Calculated properties

- tetragonal FePdNi (I4mm): GGA-PBEsol polycrystalline P-wave velocity 5.662 km/s, polycrystalline transverse sound velocity 2.935 km/s, Debye characteristic temperature from elastic data 424.6 K
- tetragonal Mg2SiGeSb4 (I-4): AM05 polycrystalline P-wave velocity 4.015 km/s, polycrystalline transverse sound velocity 2.106 km/s, Debye characteristic temperature from elastic data 223.7 K
- cubic NiZnTe (F-43m): MACE-MPA-0 (machine-learned potential) polycrystalline P-wave velocity 3.858 km/s, polycrystalline transverse sound velocity 1.858 km/s, Debye characteristic temperature from elastic data 236.4 K
- Ir16NiPt (C2/m): GGA-PBEsol polycrystalline P-wave velocity 5.463 km/s, polycrystalline transverse sound velocity 3.124 km/s, Debye characteristic temperature from elastic data 429.3 K